Computed values

At the r2SCAN meta-GGA level, a rhombohedral Li2Sm2Zn15(0001) slab in No. 166 (remark: on the SmZn3 side of (0001), next to Sm and Zn) shows a DFT-r2SCAN reaction barrier for N2 dissociation from the adsorbed molecular precursor of 1.70 eV, a dissociative adsorption barrier of gas-phase N2 (r2SCAN) of 1.26 eV, a final-state energy for N2 dissociation onto adjacent sites (r2SCAN) of 0.04 eV and a DFT-r2SCAN transition-state energy for bond cleavage in N2 of 1.264 eV. At the PET-MAD-S 1.6 (machine-learned potential) level, monoclinic Cs3KRb2Au3Br3 in No. 8 shows a lowest zone-center optical phonon frequency (negative if imaginary) of 30.38 cm-1. At the r²SCAN+rVV10 with HSE06 band edges level, cubic magnesium oxide (100)/trigonal BaMg2P2(10-11) shows a ΔEv (MgO relative to BaMg2P2) of -2.52 eV and a ΔEc (MgO relative to BaMg2P2) of 2.42 eV. At the r2SCAN meta-GGA level, orthorhombic Ni2Si in No. 63 shows an ε2^inter(0.5 eV) of 70, an ε2^inter(0.75 eV) of 57, an ε2^inter(1 eV) of 35, an ε2^inter(1.25 eV) of 32, an ε2^inter(1.5 eV) of 25 and an ε2^inter(2 eV) of 17. At the r2SCAN meta-GGA level, a cubic VIrGe(100) slab in No. 216 (top layer a half-occupied layer of Ir, then VGe) shows a vacuum work function of 4.3 eV. According to r²SCAN with HSE06 band edges, a La self-interstitial (La_i) in monoclinic La2Ti2O7 in No. 4 (remark: further charges may be stable) has a PL FWHM (300 K, hole capture, initial charge +2) of 0.62 eV. According to r2SCAN meta-GGA, the (11-20) surface of Ti4GaGeN2 in P-6m2 (4.5 Å film) has a vacuum work function of 3.4 eV. At the HSE06 hybrid DFT level, monoclinic CaGe4O9 in No. 5 shows a κL along a at 300 K (HSE06, BTE) of 4.10 W m⁻¹ K⁻¹, a lattice thermal conductivity along the b axis at 300 K from the Boltzmann transport equation with HSE06 of 3.13 W m⁻¹ K⁻¹, a lattice thermal cond. κ_latt ∥ c (T = 300 K, HSE06, Boltzmann eq.) of 7.75 W m⁻¹ K⁻¹, a Λ50 at 300 K (phonon BTE, HSE06) of 23.1 nm, an average isotopically pure lattice thermal conductivity at 300 K (BTE, HSE06) of 4.78 W m⁻¹ K⁻¹ and a HSE06-BTE ratio of four-phonon to total scattering for heat-conducting modes at T = 300 K of 5.7 %. According to HSE06 + spin-orbit coupling, p-type carriers in cubic ZrSnF6 in No. 225 has a peak τ-scaled power factor σS²/τ at 300 K of 14 ×10¹⁰ W/(m K² s), a peak τ-scaled power factor σS²/τ at 600 K of 34 ×10¹⁰ W/(m K² s) and a peak τ-scaled power factor σS²/τ at 900 K of 48 ×10¹⁰ W/(m K² s). At the r2SCAN meta-GGA level, a trigonal Ca2Ni3CuSi2(10-10) slab in No. 156 (top layer CaNi2, then 2 Si) shows a vacuum work function of 3.4 eV. At the r2SCAN meta-GGA level, tetragonal VPd6Te2 in No. 107 shows a calculated density of 9.56 g/cm3, a ΔE vs. competing phases of 10 meV per atom, a cohesion energy of 4.09 eV atom⁻¹ and a density of states at the Fermi level of 0.40 per eV per atom. According to HSE06 hybrid DFT, a rhombohedral GaAlO3(10-11) slab in No. 155 (top layer O, then Al, from the bulk band edges) has a surface electron affinity of 3.2 eV. According to r²SCAN+rVV10, 1L hafnium disulfide contacted by titanium nitride (100) has an unrelaxed separation energy per unit area of 0.944 J/m2, an interfacial separation d_int of 2.79 Å, a WF of the contact of 2.88 eV and an E_vac(with sheet) − E_vac(without sheet) of 2.15 eV. At the r2SCAN meta-GGA level, orthorhombic CdSiAsP in No. 24 (at a temperature of 300 K) shows a phonon thermal conductivity (κph) of 8.8 W m⁻¹ K⁻¹, a κL (isotopically pure) of 8.9 W m⁻¹ K⁻¹, a κL at 100 nm grain size of 3.0 W m⁻¹ K⁻¹, a thermal diffusivity α (lattice only) of 5.4 mm²/s, a CV of 1.62 MJ/(m³ K) and a heat-capacity-weighted anharmonic linewidth (% of frequency) of 1.0. At the r²SCAN+rVV10 level, triclinic C20H40N4P2 in No. 2 shows a me* at 21° from [1−11] of 2.7 m₀, a me* at 32° from [10−1] of 6.1 m₀ and a me* at 4° from [111] of 10 m₀. At the r²SCAN+rVV10 level, monoclinic Ta2NiO4Se2 in No. 12 shows an enthalpy of formation of -2.1 eV atom⁻¹.